{"compound": "beryllium copper gallium telluride Be₂CuGaTe₄", "space_group": "I-42m", "method": "PET-OMat-S (machine-learned potential)", "formation energy [eV per atom]": -0.31}
{"compound": "strontium peroxide (SrO₂)", "space_group": "Pa-3", "measured": "SrO2 (I4/mmm): formation enthalpy = -156.4 kcal/mol (single crystal, 298 K)", "method": "TM", "formation energy [eV per atom]": -1.93}
{"compound": "KEuFeH6", "space_group": "F-43m", "method": "r2SCAN meta-GGA", "formation energy [eV per atom]": -0.34}
{"compound": "hexagonal manganese antimonide", "measured": "formation enthalpy = -27.2 kJ/mol (hexagonal, 298 K)", "method": "r2SCAN meta-GGA", "formation energy [eV per atom]": -0.23}
{"compound": "intermetallic Hf₆ZnGa₂", "space_group": "P-62m", "method": "r2SCAN meta-GGA", "formation energy [eV per atom]": -0.32}
{"compound": "CaMg3C6", "space_group": "Pm", "method": "vdW-DF-cx", "remark": "doubtful: it includes the strain energy of another functional's geometry", "formation energy [eV per atom]": 0.17}
{"compound": "cesium palladium chloride Cs₃PdCl₆", "space_group": "P2₁/c", "method": "r2SCAN+rVV10", "formation energy [eV per atom]": -1.68}
{"compound": "CsKNa₂Hg₄P₄", "space_group": "I4mm", "method": "DFT-LDA", "remark": "doubtful: it includes the strain energy of another functional's geometry", "formation energy [eV per atom]": -0.14}
{"compound": "CsPmTiSe4", "space_group": "P21/m", "method": "r2SCAN+rVV10", "formation energy [eV per atom]": -1.71}
{"compound": "hafnium zinc silicide HfZnSi₂", "space_group": "P4/nmm", "method": "r2SCAN meta-GGA", "formation energy [eV per atom]": -0.37}
{"compound": "La5Bi4Sb", "space_group": "I4/m", "method": "r2SCAN+rVV10", "formation energy [eV per atom]": -1.35}
{"compound": "Fr4KCl5", "space_group": "Immm", "method": "r2SCAN+rVV10", "formation energy [eV per atom]": -2.21}
{"compound": "intermetallic AuHf", "space_group": "P4/nmm", "method": "PET-MAD-S 1.6 (machine-learned potential)", "formation energy [eV per atom]": -0.56}
{"compound": "thallium yttrium gallium bromide Tl₂YGaBr₆", "space_group": "R3", "method": "r2SCAN+rVV10", "formation energy [eV per atom]": -1.32}
{"compound": "Cu₂Te₂Se", "space_group": "P-1", "method": "r2SCAN meta-GGA", "formation energy [eV per atom]": -0.01}
{"compound": "strontium bismuth bromide Sr₃BiBr₃", "space_group": "Pm-3m", "method": "r2SCAN+SOC", "formation energy [eV per atom]": -2.03}